1. Bi2Ge2S7 in C2/m, monoclinic: GGA-PBEsol absorption edge at α = 10 μm⁻¹ 1.233 eV, power reflection coefficient at 589 nm 38.58 %, index of refraction at 589 nm 3.679, extinction coefficient κ (λ = 589 nm) 1.438, index of refraction at 193 nm 1.534, extinction coefficient κ (λ = 193 nm) 1.683
2. HgAg2GeS2Te2 in Aem2, orthorhombic: PBE0 absorption edge at α = 10 μm⁻¹ 2.518 eV, power reflection coefficient at 589 nm 28.84 %, index of refraction at 589 nm 3.287, extinction coefficient κ (λ = 589 nm) 0.314, index of refraction at 193 nm 2.272, extinction coefficient κ (λ = 193 nm) 1.553
3. orthorhombic cadmium titanate in Pnma, orthorhombic, +1.6% uniaxial deformation along [001]: M08-SO absorption edge at α = 10 μm⁻¹ 7.150 eV, power reflection coefficient at 589 nm 11.96 %, index of refraction at 589 nm 2.058, extinction coefficient κ (λ = 589 nm) 0.000, index of refraction at 193 nm 2.573, extinction coefficient κ (λ = 193 nm) 0.000
4. silicon diselenide in P-3m1, trigonal: B1WC absorption edge at α = 10 μm⁻¹ 2.652 eV, power reflection coefficient at 589 nm 27.96 %, index of refraction at 589 nm 3.242, extinction coefficient κ (λ = 589 nm) 0.082, index of refraction at 193 nm 3.103, extinction coefficient κ (λ = 193 nm) 2.703
5. copper gallium diselenide in P4_2/m, tetragonal: M06-SX absorption edge at α = 10 μm⁻¹ 4.178 eV, power reflection coefficient at 589 nm 15.17 %, index of refraction at 589 nm 2.276, extinction coefficient κ (λ = 589 nm) 0.000, index of refraction at 193 nm 2.666, extinction coefficient κ (λ = 193 nm) 1.028; vs lab value: CuGaSe2 (chalcopyrite, I-42d): refractive index 2.72
6. gold(III) chloride in P2_1/c, monoclinic, +1.5% shear deformation between [001] and [010]: r2SCAN+D3(BJ) absorption edge at α = 10 μm⁻¹ 1.879 eV, power reflection coefficient at 589 nm 28.12 %, index of refraction at 589 nm 2.852, extinction coefficient κ (λ = 589 nm) 1.017, index of refraction at 193 nm 1.752, extinction coefficient κ (λ = 193 nm) 0.487
7. cubic perovskite lead hafnate: GGA-PBEsol absorption edge at α = 10 μm⁻¹ 3.175 eV, power reflection coefficient at 589 nm 23.17 %, index of refraction at 589 nm 2.856, extinction coefficient κ (λ = 589 nm) 0.000, index of refraction at 193 nm 2.184, extinction coefficient κ (λ = 193 nm) 2.293
8. LuYH2O2S2 in Pm, monoclinic, +2.4% biaxial strain in (001), no Poisson relaxation: r2SCAN meta-GGA absorption edge at α = 10 μm⁻¹ 4.011 eV, power reflection coefficient at 589 nm 15.20 %, index of refraction at 589 nm 2.278, extinction coefficient κ (λ = 589 nm) 0.000, index of refraction at 193 nm 2.168, extinction coefficient κ (λ = 193 nm) 1.327
9. CH6N3O4Re in P-1, triclinic, pressure: 6 GPa: r2SCAN+D3(BJ) absorption edge at α = 10 μm⁻¹ 4.415 eV, power reflection coefficient at 589 nm 12.32 %, index of refraction at 589 nm 2.082, extinction coefficient κ (λ = 589 nm) 0.000, index of refraction at 193 nm 2.063, extinction coefficient κ (λ = 193 nm) 0.591
10. SnCdAg2Te4 in I-42m, tetragonal, +1% uniaxial deformation along [001]: r2SCAN meta-GGA absorption edge at α = 10 μm⁻¹ 1.148 eV, power reflection coefficient at 589 nm 25.97 %, index of refraction at 589 nm 2.875, extinction coefficient κ (λ = 589 nm) 0.720, index of refraction at 193 nm 1.524, extinction coefficient κ (λ = 193 nm) 2.090